Simulation summary

Q: What does HSE06 give for SrCaCdS3 (C2/c)?
A: The computed band-gap energy is 3.27 eV.

Q: What does r²SCAN+rVV10 give for a K4Ru2OCl10(001) slab (I4/mmm) (top layer half a layer of K, then Cl, from the bulk band edges)?
A: The surface IP is 5.29 eV.

Task: estimate the r2SCAN result for Sc4C2SbSe (P-6m2).
Answer: interband ε2 at 3 eV 8.0 and interband ε2 at 5 eV 8.7

Task: estimate the r²SCAN+U result for Y2NiO5 (C2/m).
Answer: magnetic moment 0.00 μB per atom

Task: estimate the r²SCAN+U result for the (Fe_Li + Li_Fe) defect complex in Li2FeF5 (C2/c) (charge: 0).
Answer: energy cost of swapping two nearby atoms 1.20 eV

Q: What does r²SCAN+D3(BJ) give for a RbScO2(110) slab (I-42d) (t_film = 6.3 Å)?
A: The surface electron affinity (EA) is 1.35 eV.

Q: What does r²SCAN+rVV10 give for RbPbBeBr5 (C2/c)?
A: The computed direct gap Eg^dir is 3.56 eV and the computed band gap including spin-orbit coupling is 2.77 eV.

Q: What does r²SCAN+rVV10 give for C7H7N3O (P2_1/c)?
A: The V/N is 8.9 Å³/atom.

Task: estimate the r²SCAN+rVV10 result for the R-3m Ba2NF(10-14)/I4_1/amd BaCu2O2(001) interface.
Answer: ideal work of separation 1.46 J m-2, shortest interatomic distance across the interface 1.87 angstrom and interface dipole potential -0.53 eV

Task: estimate the PBEsol result for Co3RhNi2 (P3m1).
Answer: computed band-gap energy 0.00 eV

Q: What does r2SCAN give for Ti3Co2Ag (P4/mmm)?
A: The ρλ along the worst axis is 22.7 ×10⁻¹⁶ Ω m² and the current spin polarization is 42 %.

Task: estimate the r²SCAN+U result for a Na2NiCrF7(010) slab (Imma) (top layer half a layer of NaNiF, then 2 F, from the bulk band edges).
Answer: surface electron affinity (EA) 2.85 eV